Simulation summary

According to r2SCAN, SiO2 (Ia-3) has a conventional cell volume (48 atoms) of 603.8 Å³.
At the r2SCAN level, Ga2Au4Zr (R-3m) shows a conventional cell volume (hexagonal axes, Z = 3) of 387.7 Å³.
At the PBEsol level, Rh2CoSe2S2 (Imma) shows a conventional cell volume (Z = 4) of 465.4 Å³.
At the r2SCAN level, W3CuBi3TeO16 (P1) shows a conventional cell volume (Z = 2) of 663.8 Å³.
At the PBEsol level, SrLaAg2Ga2 (P-3m1) (remark: doubtful: it relaxed to a cell whose proportions differ from the given one's by over 8%) shows a conventional cell volume (Z = 1) of 144.1 Å³.
At the PBEsol level, Ga (R-3m) shows a conventional cell volume (hexagonal axes, 36 atoms) of 790.8 Å³ and a volume per atom of 21.97 Å³.
According to r2SCAN, bcc Fe (Im-3m) has a conventional cell volume of 23.55 Å³ and a number of atoms in the cell of 2.
At the MACE-MPA-0 (machine-learned potential) level, Co4MnTi (F-43m) shows a conventional cell volume of 295.1 Å³ and a number of atoms in the cell of 24.